r²SCAN gives hexagonal Ba3Te2O9 in P6_3/mmc a bulk modulus of 76 GPa.